We ran AFQMC on cohesion (against r²SCAN+rVV10) on β-TeI and found that its AFQMC correction to E_coh is -0.09 eV atom⁻¹. When Ir4Mg8B [No. 227] is calculated with r2SCAN, the calculated Eg is 0.00 eV. When Ir4CrV3 [No. 65] is calculated with r2SCAN, the per-atom electron population of the occupied V(3d) states is 3.8, the occupied V 3d band center relative to the Fermi level is -2.40 eV, the per-atom electron population of the occupied Cr(3d) states is 5.0, the occupied Cr 3d band center relative to the Fermi level is -2.19 eV, the per-atom electron population of the occupied Ir(5d) states is 7.9 and the occupied Ir 5d band center relative to the Fermi level is -3.59 eV. We ran rVV10 on Zn3Se2Te [No. 44] and found that its calculated minimum direct band gap is 0.827 eV. When TiCoIrZn [F-43m] is calculated with r2SCAN, the partial DOS of Ti 3d states at EF per eV and Ti atom is 0.30, the partial DOS of Co 3d states at EF per eV and Co atom is 0.30, the partial DOS of Ir 5d states at EF per eV and Ir atom is 0.19 and the partial DOS of Zn 3d states at EF per eV and Zn atom is 0.009. When a (010)-oriented AlCdCuTe3 surface [No. 8] (outermost layer AlCdCuTe3, subsurface AlCdCuTe3, from the bulk band edges) is calculated with r²SCAN+rVV10, the surface electron affinity is 3.80 eV. When Ga3AlP4 [No. 156] is calculated with LDA, the calculated Eg is 1.33 eV. We ran r2SCAN on RbK2Pb2F7 [C2/m] and found that its distance to the convex hull is 67 meV per atom, its cohesive energy Ec is 3.87 eV atom⁻¹, its theoretical density is 4.68 g/cm^3 and its ΔEf with SOC is -2.622 eV atom⁻¹. We ran PBEsol on ZnNi2Mg3La3 [No. 189] and found that its theoretical density is 5.59 g/cm^3 and its electronic density of states at the Fermi level N(EF) is 0.71 per eV per atom. When tetragonal PtS (+1.5% biaxial strain in the (001) plane) is calculated with rSCAN (remark: doubtful), the harmonic mean of the directional hole effective masses is 0.483 m_e. We ran HSE06 on NaBa3Ti5Ta3O21 [Cmc21] and found that its calculated minimum direct band gap is 3.86 eV. When Mg2AgCa3 [No. 123] (on the lattice of Ca3AgIn2) is calculated with r2SCAN, the nearest-neighbor distance averaged over all atoms is 3.246 Å and the mean distance d_avg of the 14 nearest atoms from the Mg site is 3.540 Å. We ran r²SCAN+rVV10 with HSE06 band edges on a rhombohedral Bi2Te2Se(0001)/cubic Xe(111) heterostructure and found that its band offset VBM(film) − VBM(substrate) is 2.69 eV and its band offset CBM(film) − CBM(substrate) is -3.98 eV. We ran r²SCAN+rVV10 on Fm-3m Ag(111) on P-3m1 HfS2(0001) and found that its shortest interfacial contact distance is 2.70 Å and its interface dipole is -0.483 eV. We ran r2SCAN on AgMgPO4 [P-1] and found that its elastic constant C44 is 40.1 GPa, its elastic constant C55 is 34.4 GPa, its elastic constant C66 is 27.7 GPa, its elastic constant C14 is 10.0 GPa, its elastic constant C15 is -9.2 GPa and its elastic constant C16 is 20.6 GPa. When IrMnLi4O6 [No. 5] is calculated with r²SCAN+U, the calculated Eg is 0.32 eV. We ran r²SCAN with HSE06 band edges on holmium at the gallium position (HoGa) in Al3GaN4 [No. 31] (in the growth that favours it most) and found that its formation energy (charge +1, Fermi level at VBM) is 1.43 eV, its formation energy (charge 0, Fermi level at VBM) is 1.75 eV and its formation energy (charge -1, Fermi level at VBM) is 7.52 eV. We ran PBEsol on Sc2SiGe [Amm2] (+2.25% shear strain between [010] and [001]) and found that its lowest optical phonon frequency at Γ (imaginary shown as negative) is 149.3 cm^-1. We ran r²SCAN with HSE06 band edges on lithium at the calcium position (LiCa) in double perovskite Ca3TeO6 (site 2a at 0 0 0) (remark: further charges may be stable) and found that its (1-/0) level relative to the valence band maximum is 1.24 eV and its (1-/0) level's depth below the conduction band minimum is 4.21 eV. When conduction electrons in C16H16N2O10Zn [No. 1] is calculated with HSE06 + spin-orbit coupling, the maximum power factor divided by relaxation time at room temperature is 4.8 ×10¹⁰ W/(m K² s), the maximum power factor divided by relaxation time at 600 K is 6.2 ×10¹⁰ W/(m K² s) and the maximum power factor divided by relaxation time at 900 K is 5.5 ×10¹⁰ W/(m K² s). When NiIrS4 [P21/c] is calculated with r2SCAN, the N(EF) is 0.16 per eV per atom. We ran r²SCAN shifted to the HSE06 gap on Na2PdSeS [Cmc21] and found that its n(0) is 2.52, its high-frequency dielectric constant is 6.37, its index of refraction at 589 nm is 2.93, its zero-frequency electronic birefringence Δn(0) is 0.642, its birefringence value (Δn) at λ = 589 nm is 0.957 and its absorption threshold for vertical transitions at α = 1 μm⁻¹ is 2.38 eV. When orthorhombic TiCaO3 is calculated with r2SCAN, the net magnetic moment μ is 0.00 μ_B/atom. We ran r2SCAN on Zn3AuNa2 [No. 166] and found that its unscreened plasma energy of the conduction electrons is 6.59 eV, its lowest-energy plasmon is 9.45 eV, its Q_LSP (−ε′/ε″) at 633 nm is 1.5, its αs (opaque sample) is 20 %, its visible light transmittance of a 10 nm film is 28 % and its bandwidth of hyperbolic dispersion is 0.00 eV. We ran HSE06 on the beryllium–vacancy complex (BeB–VB) in hexagonal BN (remark: Be_B–v_B(-4) may not be converged; Be_B–v_B can rearrange into a lower defect; v_B(-3) may not be converged; v_B can rearrange into a lower defect) and found that its Eb for Be_B (q = -1) + Vac_B (q = -3) ⇌ (Be_B-Vac_B) (q = -4) (positive = bound) is -1.49 eV. We ran r2SCAN on Sr2AgSn2 [C2/m] and found that its Fermi-level density of states g(EF) in the presence of SOC is 0.37 per eV per atom. When Fe2O(SO4)2·6H2O [No. 2] is calculated with r²SCAN+U, the calculated minimum direct band gap is 3.22 eV. We ran r2SCAN on MnV3 [No. 63] and found that its N(EF) is 0.91 per eV per atom. We ran r2SCAN on the (115) surface of Cu15Zn4In [P4/mmm] and found that its workfunction is 4.77 eV. When BiSeO3Cl [No. 19] (at 300 K) is calculated with r2SCAN, the force from third-order IFCs as % of that from second-order IFCs at classical thermal displacements is 16, the percentage of the inverse lifetime of heat-carrying phonons due to four-phonon collisions is 13 and the Wigner coherence term as a percentage of total κL is 23. When molybdenum at the manganese position (MoMn) in FeMnAs [No. 216] (1 in 8) is calculated with optB86b-vdW (remark: doubtful), the near-Fermi-level density of states (DOS, window half-width ≈ 0.4 eV) is 0.638 states/eV per atom, the electron spin polarization in an energy window around EF is 90.58 %, the net spin magnetization integrated over the cell is 15 μ_B and the maximum local spin moment is 2.770 μ_B. We ran r2SCAN on ZrAl2Na2S6 [No. 12] and found that its distance to the convex hull is 43 meV per atom, its cohesive energy Ec is 4.46 eV atom⁻¹ and its theoretical density is 2.84 g/cm^3.